cubic aluminum phosphide | GGA-PBE | volume of the unit cell (8 atoms) 167.4 Å³ | volume per atom 20.93 Å³